Simulation summary

RPBE gives the (130) surface of BeHf6N4 (space group Cmcm) an adsorption energy of O by RPBE of -2.923 eV.